Calculated properties

With r2SCAN+rVV10, we obtain for AuScTe2 (Amm2) an energy above hull of 82 meV/atom, a cohesive energy of 4.10 eV/atom, a states at Fermi level of 0.18 per eV per atom, an unenhanced Sommerfeld coefficient of 1.72 mJ/(mol K²), a density of 8.24 g/cm³ and a formation energy with spin-orbit coupling of -0.830 eV/atom. With r2SCAN, we obtain for TiNi7Sb2As2 (I4/mmm) an energy above hull of 78 meV/atom, a cohesive energy of 4.29 eV/atom, a states at Fermi level of 0.39 per eV per atom, an unenhanced Sommerfeld coefficient of 11.0 mJ/(mol K²), a density of 7.72 g/cm³ and a formation energy with spin-orbit coupling of -0.283 eV/atom. With r2SCAN, we obtain for Ca3Cu3Ga (C2/m) an energy above hull of 35 meV/atom, a cohesive energy of 3.18 eV/atom, a states at Fermi level of 0.59 per eV per atom, an unenhanced Sommerfeld coefficient of 9.73 mJ/(mol K²) and a density of 4.11 g/cm³. Calculations on Y4Si7 (C2/m) with r2SCAN yield an energy above hull of 68 meV/atom, a cohesive energy of 5.10 eV/atom, a states at Fermi level of 0.44 per eV per atom, an unenhanced Sommerfeld coefficient of 11.4 mJ/(mol K²) and a density of 4.15 g/cm³. Calculations on RuPtCuSi (F-43m) with r2SCAN yield an energy above hull of 87 meV/atom, a cohesive energy of 5.51 eV/atom, a states at Fermi level of 0.33 per eV per atom, an unenhanced Sommerfeld coefficient of 3.08 mJ/(mol K²), a density of 12.56 g/cm³ and a formation energy with spin-orbit coupling of -0.365 eV/atom. Calculations on Cu15Zn4In (P4/mmm) with r2SCAN yield an energy above hull of 15 meV/atom, a cohesive energy of 3.39 eV/atom, a states at Fermi level of 0.27 per eV per atom, an unenhanced Sommerfeld coefficient of 12.6 mJ/(mol K²) and a density of 8.98 g/cm³. With r2SCAN, we obtain for CaCrNiAs2 (I-4m2) an energy above hull of 38 meV/atom, a cohesive energy of 3.87 eV/atom, a states at Fermi level of 0.25 per eV per atom, an unenhanced Sommerfeld coefficient of 2.95 mJ/(mol K²) and a density of 5.47 g/cm³. With r2SCAN, we obtain for IrAu3Zn4 (P4/mmm) an energy above hull of 14 meV/atom, a cohesive energy of 3.14 eV/atom, a states at Fermi level of 0.24 per eV per atom, an unenhanced Sommerfeld coefficient of 4.48 mJ/(mol K²), a density of 14.41 g/cm³ and a formation energy with spin-orbit coupling of -0.228 eV/atom. Calculations on Hf2TiPd4P4 (Pm) with r2SCAN yield an energy above hull of 19 meV/atom, a cohesive energy of 5.28 eV/atom, a states at Fermi level of 0.10 per eV per atom, an unenhanced Sommerfeld coefficient of 2.6 mJ/(mol K²), a density of 8.95 g/cm³ and a formation energy with spin-orbit coupling of -0.967 eV/atom. Calculations on V2CS2 (P-3m1) with r2SCAN+rVV10 yield an energy above hull of 184 meV/atom, a cohesive energy of 5.63 eV/atom, a states at Fermi level of 0.31 per eV per atom, an unenhanced Sommerfeld coefficient of 3.60 mJ/(mol K²) and a density of 4.36 g/cm³. Calculations on Zr4Co2In3Sn2 (P2/m) with r2SCAN yield an energy above hull of 55 meV/atom, a cohesive energy of 4.58 eV/atom, a states at Fermi level of 0.45 per eV per atom, an unenhanced Sommerfeld coefficient of 11.7 mJ/(mol K²), a density of 7.88 g/cm³ and a formation energy with spin-orbit coupling of -0.405 eV/atom. Calculations on BaRhIrB2 (I-4m2) with r2SCAN yield an energy above hull of 0.0 meV/atom, a cohesive energy of 6.00 eV/atom, a states at Fermi level of 0.22 per eV per atom, an unenhanced Sommerfeld coefficient of 2.55 mJ/(mol K²), a density of 8.55 g/cm³ and a formation energy with spin-orbit coupling of -0.596 eV/atom.